With r2SCAN, we obtain for tetragonal MgCr2Ir3 in P4/mmm, tetragonal a unscreened plasma energy of free electrons of 4.40 eV, a least unscreened plasma energy over polarisations of 2.51 eV, a plasmonic quality −ε1/ε2 at 633 nm of 0.38, a sunlight absorbed by an opaque piece of 33 %, a daylight through a 10 nm film of 17 % and a width of hyperbolic range of 0.00 eV.